Computed values

Calculations on interstitial H in Cd7ZnTe8 (F-43m) with r2SCAN+rVV10 with HSE06 band edges yield a charge-state transition level (+1/-1) referenced to the VBM of 1.02 eV and a charge-state transition level (+1/-1) under the CBM of 0.59 eV.